crystal  symmetry  system  functional  remark  result
CdP2  I4122  Si on P's site, in the growth that favours it most  r²SCAN with HSE06 band edges  -  formation energy with Fermi level at valence band top (charge +1) 1.85 eV; formation energy with Fermi level at valence band top (charge -1) 2.23 eV
CaSrNF  R3m, no. 160  strontium vacancy, at the chemical potential limit most favorable to the defect  r²SCAN with HSE06 band edges  -  formation energy with Fermi level at valence band top (charge +4) -0.65 eV; formation energy with Fermi level at valence band top (charge +3) 0.20 eV; formation energy with Fermi level at valence band top (charge +1) 1.99 eV; formation energy with Fermi level at valence band top (charge 0) 3.89 eV; formation energy with Fermi level at valence band top (charge -1) 4.30 eV; formation energy with Fermi level at valence band top (charge -2) 5.48 eV
Ba4B2ON4  Cmce, no. 64  carbon substitutional on oxygen, at the chemical potential limit most favorable to the defect  r²SCAN with HSE06 band edges  -  formation energy with Fermi level at valence band top (charge 0) 3.41 eV; formation energy with Fermi level at valence band top (charge -1) 5.90 eV; formation energy with Fermi level at valence band top (charge -2) 9.16 eV
orthorhombic Sr2Si  -  hydrogen interstitial, at the chemical potential limit most favorable to the defect  r²SCAN with HSE06 band edges  -  formation energy with Fermi level at valence band top (charge +1) 0.26 eV; formation energy with Fermi level at valence band top (charge -1) 1.30 eV
Ca2GeSiN4  I-4, no. 82  vanadium substitutional on germanium, in equilibrium with the competing phases the host would decompose into  r²SCAN with HSE06 band edges  -  formation energy with Fermi level at valence band top (charge +1) -1.04 eV; formation energy with Fermi level at valence band top (charge 0) 1.80 eV; formation energy with Fermi level at valence band top (charge -1) 5.20 eV; formation energy with Fermi level at valence band top (charge -2) 9.72 eV; formation energy with Fermi level at valence band top (charge -3) 14.70 eV
Gd2S3-type Y2O3  -  manganese substitutional on yttrium, Wyckoff 4c, x = 0.26, y = 0.25, z = 0.95, in the chemical potential limit that most favors the defect  r²SCAN with HSE06 band edges  further charges may be stable  formation energy with Fermi level at valence band top (charge +1) -0.29 eV; formation energy with Fermi level at valence band top (charge -1) 3.91 eV
ZnCu2SiTeS3  Cm, no. 8  lithium substitutional on zinc, at the chemical potential limit most favorable to the defect  r²SCAN with HSE06 band edges  -  formation energy with Fermi level at valence band top (charge 0) 0.61 eV; formation energy with Fermi level at valence band top (charge -1) 0.72 eV
Zn2TeSe  I-42d, no. 122  tellurium-on-zinc antisite, at the chemical potential limit most favorable to the defect  r²SCAN+rVV10 with HSE06 band edges  -  formation energy with Fermi level at valence band top (charge +2) 1.20 eV; formation energy with Fermi level at valence band top (charge +1) 1.41 eV; formation energy with Fermi level at valence band top (charge 0) 2.17 eV; formation energy with Fermi level at valence band top (charge -1) 3.69 eV; formation energy with Fermi level at valence band top (charge -2) 5.48 eV
TiGeO4  Cmmm, no. 65  aluminum substitutional on germanium, at the chemical potential limit most favorable to the defect  r²SCAN with HSE06 band edges  further charges may be stable  formation energy with Fermi level at valence band top (charge 0) 1.63 eV; formation energy with Fermi level at valence band top (charge -1) 1.94 eV
Cd5OS4  I-4m2, no. 119  oxygen-on-sulfur antisite, defect at 4f (0, 0.5, 0.66), synthesis conditions under which it forms most readily  r²SCAN with HSE06 band edges  -  formation energy with Fermi level at valence band top (charge 0) 0.24 eV
NaRbS  P4/nmm, no. 129  barium substitutional on rubidium, at the chemical potential limit most favorable to the defect  r²SCAN+rVV10 with HSE06 band edges  further charges may be stable  formation energy with Fermi level at valence band top (charge +1) -2.12 eV; formation energy with Fermi level at valence band top (charge 0) 1.27 eV
C6H4N4O3Zn  P21/c, no. 14  chlorine substitutional on oxygen, defect on 4e at 0.29, 0.55, 0.7, at the chemical potentials of the phases the host would decompose to  r²SCAN+rVV10 with HSE06 band edges  -  formation energy with Fermi level at valence band top (charge -1) 2.82 eV